Simulation summary

Q: What does r2SCAN give for SrZrPt2Ga2 [P-3m1]?
A: The nearest-neighbour bond length d(Pt–Ga) is 2.56 Å, the nearest-neighbour bond length d(Zr–Pt) is 2.90 Å and the nearest-neighbour bond length d(Sr–Ga) is 3.40 Å.

Q: What does r2SCAN give for Au2In3Al [P-4m2, tetragonal]?
A: The nearest-neighbour bond length d(Au–Al) is 2.72 Å and the nearest-neighbour bond length d(Au–In) is 2.72 Å.

Task: estimate the r2SCAN+rVV10 result for PuBr5Cl [Cm, monoclinic].
Answer: minimum Br–Br interatomic distance 2.61 Å, nearest-neighbour bond length d(Pu–Br) 2.64 Å and nearest-neighbour bond length d(Pu–Cl) 2.70 Å

Task: estimate the r2SCAN+rVV10 result for La4N2Te2Se [C2/m, monoclinic].
Answer: nearest-neighbour bond length d(La–N) 2.21 Å, nearest-neighbour bond length d(La–Se) 3.02 Å and nearest-neighbour bond length d(La–Te) 3.37 Å

Q: What does r2SCAN give for Hf2ON2 [P1, triclinic]?
A: The nearest-neighbour bond length d(Hf–N) is 2.07 Å and the nearest-neighbour bond length d(Hf–O) is 2.13 Å.

Task: estimate the r2SCAN result for MgHfRh2 [Fm-3m, cubic].
Answer: nearest-neighbour bond length d(Hf–Rh) 2.74 Å and nearest-neighbour bond length d(Mg–Rh) 2.74 Å

Task: estimate the r2SCAN result for Sr2Cu3Si5 [Ibam, orthorhombic].
Answer: nearest-neighbour bond length d(Cu–Si) 2.43 Å and nearest-neighbour bond length d(Sr–Si) 3.13 Å

Task: estimate the r2SCAN+rVV10 result for Ag2CuPdBr6 [P1].
Answer: nearest-neighbour bond length d(Cu–Br) 2.38 Å, nearest-neighbour bond length d(Pd–Br) 2.44 Å and nearest-neighbour bond length d(Ag–Br) 2.66 Å

Task: estimate the r2SCAN result for K2Mg2Si2O7 [P-31m, trigonal].
Answer: nearest-neighbour bond length d(Si–O) 1.63 Å, nearest-neighbour bond length d(Mg–O) 2.12 Å and nearest-neighbour bond length d(K–O) 2.74 Å

Q: What does r2SCAN+U give for CsUMoO6 [Imma, orthorhombic]?
A: The nearest-neighbour bond length d(Mo–O) is 1.91 Å, the nearest-neighbour bond length d(U–O) is 2.06 Å and the nearest-neighbour bond length d(Cs–O) is 3.29 Å.

Task: estimate the r2SCAN result for VFe3Al2 [Cmmm, orthorhombic].
Answer: nearest-neighbour bond length d(V–Fe) 2.45 Å and nearest-neighbour bond length d(Fe–Al) 2.48 Å

Task: estimate the r2SCAN result for Fr3PdH5 [P4/mbm, tetragonal].
Answer: nearest-neighbour bond length d(Pd–H) 1.65 Å and nearest-neighbour bond length d(Fr–H) 3.05 Å

Q: What does r2SCAN+rVV10 give for RbAgAl2Br8 [P-3, trigonal]?
A: The nearest-neighbour bond length d(Al–Br) is 2.30 Å, the nearest-neighbour bond length d(Ag–Br) is 2.85 Å and the nearest-neighbour bond length d(Rb–Br) is 3.83 Å.

Q: What does r2SCAN+rVV10 give for HfTi4Se10 [P-3m1, trigonal]?
A: The nearest-neighbour bond length d(Ti–Se) is 2.56 Å and the nearest-neighbour bond length d(Hf–Se) is 2.64 Å.

Task: estimate the r2SCAN result for Rb2(O2)(OH) [Fmmm].
Answer: nearest-neighbour bond length d(O–H) 0.96 Å, minimum O–O interatomic distance 1.34 Å and nearest-neighbour bond length d(Rb–O) 2.86 Å

Task: estimate the r2SCAN+U result for ZnCr2O4 [P1, triclinic].
Answer: nearest-neighbour bond length d(Cr–O) 1.89 Å and nearest-neighbour bond length d(Zn–O) 1.93 Å

Q: What does r2SCAN give for PbNp(PO4)2 [R-3, rhombohedral]?
A: The nearest-neighbour bond length d(P–O) is 1.51 Å, the nearest-neighbour bond length d(Np–O) is 2.26 Å and the nearest-neighbour bond length d(Pb–O) is 2.88 Å.

Q: What does r2SCAN+U+rVV10 give for NaNiAl3Cl12 [P21/c, monoclinic]?
A: The nearest-neighbour bond length d(Al–Cl) is 2.12 Å, the nearest-neighbour bond length d(Ni–Cl) is 2.40 Å and the nearest-neighbour bond length d(Na–Cl) is 2.78 Å.

Q: What does r2SCAN give for AgCuO2 [P2/m, monoclinic]?
A: The nearest-neighbour bond length d(Cu–O) is 1.85 Å and the nearest-neighbour bond length d(Ag–O) is 2.18 Å.

Task: estimate the r2SCAN result for HfZrTiNi3PdAs4 [Pm, monoclinic].
Answer: nearest-neighbour bond length d(Ni–As) 2.33 Å, nearest-neighbour bond length d(Pd–As) 2.51 Å, nearest-neighbour bond length d(Ti–As) 2.54 Å, nearest-neighbour bond length d(Hf–As) 2.72 Å and nearest-neighbour bond length d(Zr–As) 2.77 Å

Task: estimate the r2SCAN+rVV10 result for CdMoPoO6 [P-421m, tetragonal].
Answer: nearest-neighbour bond length d(Mo–O) 1.73 Å, nearest-neighbour bond length d(Po–O) 2.01 Å and nearest-neighbour bond length d(Cd–O) 2.23 Å

Q: What does r2SCAN+rVV10 give for SrCaCdAs2 [Cmc21, orthorhombic]?
A: The nearest-neighbour bond length d(Cd–As) is 2.67 Å, the nearest-neighbour bond length d(Ca–As) is 2.93 Å and the nearest-neighbour bond length d(Sr–As) is 3.11 Å.

Q: What does r2SCAN give for Ni2PdAsTe [P21/m, monoclinic]?
A: The nearest-neighbour bond length d(Ni–As) is 2.30 Å, the nearest-neighbour bond length d(Pd–As) is 2.48 Å and the nearest-neighbour bond length d(Ni–Te) is 2.50 Å.

Q: What does r2SCAN give for Fe2Ni3Pt2 [C2/m, monoclinic]?
A: The nearest-neighbour bond length d(Fe–Ni) is 2.53 Å and the nearest-neighbour bond length d(Ni–Pt) is 2.56 Å.